DFT results

At the r2SCAN level, Li2 O7 Ru2 Sr1 (space group I4/mmm) shows a volume per atom of 11 Å^3/atom.
According to r2SCAN+rVV10, Cs3 Na1 Te6 U2 (space group C2/m) has an average QTAIM atomic volume of Cs of 40.5 Å³, an average QTAIM atomic volume of Na of 10.6 Å³, an average QTAIM atomic volume of U of 23.3 Å³ and an average QTAIM atomic volume of Te of 50.5 Å³.
According to v2-sregTM, W2RhAg (space group P4/mmm) has a density of states within about 0.4 eV of the Fermi energy of 0.839 states/eV per atom.
According to r2SCAN, In1 N2 Sc1 (space group R3m) (under biaxial strain of -0.5% in the (0001) plane) has a strain perpendicular to the (0001) plane of 0.374 %.
According to MACE-MPA-0 (machine-learned potential), Hf2WNi4Ge4 (space group Immm) has a volume per atom of 15 Å^3/atom.
At the HSE06 level, K2CeCuCl8 (space group P-1) shows a calculated lowest direct bandgap of 2.49 eV.
At the r2SCAN level, Li4 O8 Pt3 (space group R-3m) shows an effective mass of holes in the a–b plane of 7.1 m_e and a c-axis hole mass m_h,c of 4.0 m_e.
According to HSE06, Cr3 Ga1 Se8 Zn2 (space group R-3m) has a calculated E_gap of 1.2 eV.
According to r2SCAN, Fe2 Ge2 Sr1 (space group C2/m) has a ρ of 6.13 g/cc, an energy above the convex hull of competing phases of 91 meV atom⁻¹, an atomisation energy per atom of 4.04 eV atom⁻¹ and a density of states at the Fermi level of 0.38 per eV per atom.
At the HSE06 level, PrInS2 (space group R-3m) (remark: 4f levels left out) shows a calculated lowest direct bandgap of 2.23 eV.
According to r2SCAN+U, MgFeF4 (space group P-1) has a first-neighbor distance r(Mg–F) of 1.90 angstrom and a first-neighbor distance r(Fe–F) of 1.93 angstrom.
According to r2SCAN, Na1 O6 Pd1 Te1 (space group P-31c) has a magnetic moment of 0.1 Bohr magnetons per atom.
According to r2SCAN+rVV10, HgNpCl5 (space group P-1) has an energy above the hull (EAH) of 72 meV atom⁻¹, an atomisation energy per atom of 3.48 eV atom⁻¹, a ρ of 4.90 g/cc and a formation enthalpy with spin-orbit coupling of -1.729 eV atom⁻¹.
At the r2SCAN+U+rVV10 level, Bi2 F8 Ni1 (space group C2/m) shows a b-axis electron effective mass of 10 m_e.
According to HSE06 + spin-orbit coupling, mobile electrons in tetragonal potassium hexachlorostannate(IV) (space group P4/mnc) has a Seebeck coefficient S at T = 300 K and doping concentration 1e+18 cm⁻³ of -421 uV/K, a Seebeck coefficient S at T = 300 K and doping concentration 1e+19 cm⁻³ of -229 uV/K and a Seebeck coefficient S at T = 300 K and doping concentration 1e+20 cm⁻³ of -78 uV/K.
According to r2SCAN, Ni6Pd2N (space group Fm-3m) has an unscreened intraband plasma energy of 3.19 eV, a negative of the ratio of the real to the imaginary part of the permittivity at 633 nm of 0.41, a total solar absorptance of an opaque surface of 35 %, a luminous transmittance of a 10 nm thick film of 21 % and an average interband dielectric loss factor ε″ over the 800–2500 nm band of 53.